Simulation summary

With MACE-MPA-0 (machine-learned potential), we obtain for PbTiGeO5 (C2/c) a unit cell volume (Z = 4) of 431.2 Å³.

With r2SCAN+rVV10, we obtain for SrSiF6 (R-3m) a unit cell volume (hexagonal axes, 24 atoms) of 274.1 Å³.

Calculations on Ba2Ca3Ag2 (C2/m) with DFT-PBEsol yield a unit cell volume (14 atoms) of 506.7 Å³.

With r2SCAN+rVV10, we obtain for InOCl (Pmmn) a unit cell volume of 116.2 Å³ and a number of formula units Z of 2.

With rVV10, we obtain for CoC4N2H4Cl2 (Cmmm) (remark: doubtful) a unit cell volume (Z = 2) of 287.1 Å³.

With PET-OMat-S (machine-learned potential), we obtain for Nb4Mn (I4/m) a unit cell volume of 168.8 Å³ and a number of formula units Z of 2.

Calculations on cubic perovskite BaMoO3 (Pm-3m) with DFT (LDA) yield a unit cell volume of 63.01 Å³, a number of formula units Z of 1 and a volume per atom of 12.60 Å³.

With DFT-PBE, we obtain for MgZn2O3 (P-3m1) a unit cell volume (6 atoms) of 60.22 Å³.

With MACE-MPA-0 (machine-learned potential), we obtain for Hf2Zr3S10 (I4/mmm) a unit cell volume of 610.7 Å³ and a number of atoms in the cell of 30.

Calculations on YPt2InSb (P4/nmm) with PET-MAD-S 1.6 (machine-learned potential) yield a unit cell volume of 225.9 Å³ and a number of atoms in the cell of 10.

With DFT-PBEsol, we obtain for demicheleite-(Cl) (BiSCl) a unit cell volume of 306.4 Å³ and a number of atoms in the cell of 12.

With r2SCAN+rVV10, we obtain for TlCa2SbTe4 (C2/c) a unit cell volume (32 atoms) of 1050 Å³.